DFT results

| Compound | Symmetry | Theory | Remark | Result |
|---|---|---|---|---|
| ilmenite-type LiNbO<sub>3</sub> | R-3 | DFT-r2SCAN | - | conventional cell volume (hexagonal axes) 332.3 Å³; number of atoms in the cell 30 |
| BaBi2ZrO6 | R-3 | DFT-r2SCAN | - | unit cell volume (hexagonal axes) 527.2 Å³; number of formula units Z 3 |
| orthorhombic Cd1 Na1 Sb1 | Pnma | DFT-r2SCAN | - | volume of the unit cell (Z = 4) 323.2 Å³ |
| hexagonal Ga2 O6 Sn1 Zn1 | P-6m2 | r2SCAN+D3(BJ) | - | volume of the conventional unit cell (10 atoms) 114.3 Å³ |
| HCl | Cmc21 | r2SCAN+D4 | - | cell volume (Z = 4) 150.5 Å³ |
| orthorhombic ordered W<sub>0.75</sub>Mo<sub>0.25</sub>S<sub>2</sub> | Imm2 | GFN1-xTB (tight binding) | doubtful: it relaxed to a cell whose proportions differ from the given one's by over 8% | unit cell volume 411.8 Å³; number of atoms in the cell 24 |
| rhombohedral H3 Mn1 Na1 | R-3m | DFT-r2SCAN | - | unit cell volume (hexagonal axes) 497.7 Å³; number of formula units Z 9 |
| BaCr2Mo2O11 | R-3m | PBE+U | - | volume of the unit cell (hexagonal axes, Z = 3) 751.2 Å³ |
| orthorhombic Cu1 K1 S2 Se1 Th1 | Cmcm | DFT-HSE06 | - | volume of the conventional unit cell 645.8 Å³; number of atoms in the cell 24 |
| LiPt6Pd | P4/mmm | DFT-PBEsol | - | cell volume V 115.3 Å³; number of formula units Z 1; volume per atom 14.41 Å³ |
| hexagonal Ac1 Br3 | P6<sub>3</sub>/m | r2SCAN+rVV10 | - | unit cell volume 266.2 Å³; number of atoms in the cell 8 |
| HoBiS3 | R3c | DFT-r2SCAN | - | conventional cell volume (hexagonal axes, Z = 6) 785.7 Å³; volume per atom 26.19 Å³ |
| trigonal Ag1 H6 Ir1 K2 | P-3m1 | PBEsol0+SOC | - | cell volume V 149.1 Å³; number of atoms in the cell 10 |
| monoclinic Cl2 K3 N4 Na1 | Cm | DFT-r2SCAN | - | unit cell volume 434.7 Å³; number of formula units Z 2 |
| tetragonal ordered Ba<sub>0.5</sub>Sr<sub>0.5</sub>TiO<sub>3</sub> | P4mm | SevenNet-0+D3(BJ) (machine-learned potential) | - | volume of the unit cell (10 atoms) 125.5 Å³; volume per atom 12.55 Å³ |
| rhombohedral As1 In2 Sb1 | R3m | DFT-PBEsol | - | cell volume (hexagonal axes) 752.7 Å³; number of formula units Z 6; volume per atom 31.36 Å³ |